With perturbation theory (r2SCAN), we obtain for tetragonal Ag2AuTaTe4 (P-42m, no. 111) (temperature: 600, bands: hse06, carriers: holes, doping: 19) an electronic permittivity, as AMSET was given it of 7.6. Calculations on chalcopyrite zinc germanium diphosphide (I-42d, no. 122) with perturbation theory (r2SCAN) yield an electronic permittivity, as AMSET was given it of 10.5. Calculations on Sn3Te2Se (Pnma) (temperature: 900, bands: hse06, carriers: holes, doping: 19) with perturbation theory (r2SCAN) yield an electronic permittivity, as AMSET was given it of 18.8. With perturbation theory (r2SCAN), we obtain for monoclinic Mo2SbAs3O12 (Pm, no. 6) an electronic permittivity, as AMSET was given it of 4.7.